- LiInS2 in Pmn21: DFT-r2SCAN unit-cell volume (8 atoms) 184.0 Å³, volume per atom 23.01 Å³
- PtBrCl2 in C2/m, #12: r²SCAN+rVV10 unit cell volume 390.9 Å³, number of atoms in the cell 16, volume per atom 24.43 Å³
- ordered Si0.5Sn0.5 in Pm-3m, #221: GFN1-xTB (tight binding) volume of the conventional unit cell 34.39 Å³, number of atoms in the cell 2, volume per atom 17.20 Å³
- Rh3Ru3Ta2 in Pm, #6: rVV10 unit-cell volume (8 atoms) 121.0 Å³, volume per atom 15.13 Å³